Q: What does r2SCAN give for Bi2MoTi8 (C2/m)?
A: The shear modulus G is 47.1 GPa, the modulus of elasticity in tension is 122 GPa, the Poisson's ratio is 0.29, the density ρ is 7.26 g cm⁻³, the bulk modulus is 97.4 GPa and the universal anisotropic index is 0.33.